Calculated properties

1. 4H-SrMnO3 in P63/mmc, transition: Néel: HSE06 fit to orders, Monte Carlo Néel temperature by the fit to orders in HSE06 167 K; vs lab value: Néel temperature = 270 K (4H, three-dimensional order; dimer spins align below 350 K)